Pd2TeSeS2 (P1), P1 order with 56% unlike pairs by TM (remark: doubtful: it includes the strain energy of another functional's geometry) → energy relative to the P21 order -1.007 meV/atom